{"formula": "AlB2Fe2", "sg": "Pbam", "xc": "r²SCAN", "cell volume V (30 atoms) [Å³]": 267.9}
{"formula": "AlCuS2", "sg": "P42/m", "xc": "optPBE-vdW", "cell volume V [Å³]": 192.5, "number of formula units Z": 2}
{"formula": "skutterudite CaFe4P12", "xc": "r²SCAN", "cell volume V [Å³]": 471.2, "number of atoms in the cell": 34}
{"formula": "In4Al2As3Sb3", "sg": "P3m1", "xc": "PET-OMat-S (machine-learned potential)", "cell volume V [Å³]": 370.8, "number of formula units Z": 1}
{"formula": "Cl3NZr", "sg": "Immm", "xc": "PBE", "cell volume V [Å³]": 660.0, "number of atoms in the cell": 20, "volume per atom [Å³]": 33.00}
{"formula": "Mg2Au4Se3S5", "sg": "P1", "xc": "r²SCAN", "cell volume V [Å³]": 287.7, "number of formula units Z": 1, "volume per atom [Å³]": 20.55}
{"formula": "In3O6V", "sg": "Ia-3", "xc": "r²SCAN", "cell volume V (Z = 8) [Å³]": 993.6}
{"formula": "Cu2Cd Laves phase", "sg": "P63/mmc", "xc": "PBE", "cell volume V [Å³]": 179.5, "number of formula units Z": 4}
{"formula": "CaO6Sn2Sr", "sg": "I-42m", "xc": "LDA", "cell volume V [Å³]": 249.2, "number of atoms in the cell": 20, "volume per atom [Å³]": 12.46}
{"formula": "LiCaInF6", "sg": "P3", "xc": "PBEsol", "cell volume V [Å³]": 97.72, "number of formula units Z": 1}
{"formula": "AlNi2Si", "sg": "P63/mmc", "xc": "r²SCAN", "cell volume V [Å³]": 95.92, "number of atoms in the cell": 8}
{"formula": "Al3CuFe2", "sg": "P4/mmm", "xc": "r²SCAN", "cell volume V [Å³]": 74.10, "number of formula units Z": 1, "volume per atom [Å³]": 12.35}